Simulation summary

the monoclinic GdNbO4(11-1) surface (O termination above Gd) was studied in r²SCAN, where its directionally averaged tensile surface stress equals 0.9 N/m.
Within r2SCAN+SOC, holes in chalcopyrite-type ZnSnP2 is found to have a Seebeck coefficient at 600 K and a carrier concentration of 1e+18 cm⁻³ of 621 μV K⁻¹, a Seebeck coefficient at 600 K and a carrier concentration of 1e+19 cm⁻³ of 424 μV K⁻¹, a Seebeck coefficient at 600 K and a carrier concentration of 1e+20 cm⁻³ of 234 μV K⁻¹ and a Seebeck coefficient at 600 K and a carrier concentration of 1e+21 cm⁻³ of 82 μV K⁻¹.